Q: What does r2SCAN+D3(BJ) give for rhombohedral bismuth telluride?
A: The cell volume (hexagonal axes, Z = 3) is 524.4 Å³.

Task: estimate the SCAN+rVV10 result for Ba2CaO3 (Immm).
Answer: cell volume 221.6 Å³ and number of atoms in the cell 12